Formula & Space group & Case & Functional & Frequency ω at which the normalized cumulative κ$_{L}$ of 100 nm grains reaches 50% [cm-1] & Frequency ω at which the normalized cumulative κ$_{L}$ of 100 nm grains reaches 90% [cm-1] \\
\hline
rhombohedral LaNb$_{3}$O$_{12}$Sr$_{3}$ & #146 & T/K = 300 & DFT-r2SCAN & 62 & 201 \\